DFT results

With r2SCAN meta-GGA, we obtain for La3IrAl3Sn2 in P-62m an imaginary part of the interband dielectric function at 3 eV of 19 and an imaginary part of the interband dielectric function at 5 eV of 8.7.
Calculations on L21 YAu₂In with r2SCAN meta-GGA yield an imaginary part of the interband dielectric function at 0.5 eV of 21, an imaginary part of the interband dielectric function at 0.75 eV of 47, an imaginary part of the interband dielectric function at 1 eV of 46, an imaginary part of the interband dielectric function at 1.25 eV of 39, an imaginary part of the interband dielectric function at 1.5 eV of 33 and an imaginary part of the interband dielectric function at 2 eV of 10.
With r2SCAN meta-GGA, we obtain for ReTc₂N in P6̄m2 an imaginary part of the interband dielectric function at 0.5 eV of 16, an imaginary part of the interband dielectric function at 0.75 eV of 19, an imaginary part of the interband dielectric function at 1 eV of 24, an imaginary part of the interband dielectric function at 1.25 eV of 25, an imaginary part of the interband dielectric function at 1.5 eV of 19 and an imaginary part of the interband dielectric function at 2 eV of 30.
Calculations on Mg2InBi in P4/mmm with r2SCAN+rVV10 yield an imaginary part of the interband dielectric function at 0.5 eV of 80, an imaginary part of the interband dielectric function at 0.75 eV of 91, an imaginary part of the interband dielectric function at 1 eV of 36, an imaginary part of the interband dielectric function at 1.25 eV of 18, an imaginary part of the interband dielectric function at 1.5 eV of 13 and an imaginary part of the interband dielectric function at 2 eV of 22.
With r2SCAN meta-GGA, we obtain for BaAu₃Sn in I4mm an imaginary part of the interband dielectric function at 0.5 eV of 31, an imaginary part of the interband dielectric function at 0.75 eV of 50, an imaginary part of the interband dielectric function at 1 eV of 39, an imaginary part of the interband dielectric function at 1.25 eV of 31, an imaginary part of the interband dielectric function at 1.5 eV of 30 and an imaginary part of the interband dielectric function at 2 eV of 15.
Calculations on Pt12In3Ge in P4/mmm with r2SCAN meta-GGA yield an imaginary part of the interband dielectric function at 3 eV of 18 and an imaginary part of the interband dielectric function at 5 eV of 7.3.
Calculations on Sr2SnBi4 in I4/mmm with r2SCAN+rVV10 yield an imaginary part of the interband dielectric function at 0.5 eV of 96, an imaginary part of the interband dielectric function at 0.75 eV of 40, an imaginary part of the interband dielectric function at 1 eV of 24, an imaginary part of the interband dielectric function at 1.25 eV of 19, an imaginary part of the interband dielectric function at 1.5 eV of 17 and an imaginary part of the interband dielectric function at 2 eV of 8.9.
Calculations on LaNiCuP₂ in I4̄m2 with r2SCAN meta-GGA yield an imaginary part of the interband dielectric function at 0.5 eV of 44, an imaginary part of the interband dielectric function at 0.75 eV of 47, an imaginary part of the interband dielectric function at 1 eV of 28, an imaginary part of the interband dielectric function at 1.25 eV of 19, an imaginary part of the interband dielectric function at 1.5 eV of 14 and an imaginary part of the interband dielectric function at 2 eV of 10.